formula	space group	theory	mean Bader effective charge QB of Hf [e]	mean Bader effective charge QB of Ni [e]	mean Bader effective charge QB of P [e]
hafnium nickel phosphide HfNiP	P63/mmc, No. 194	DFT (r2SCAN)	1.80	-0.63	-1.17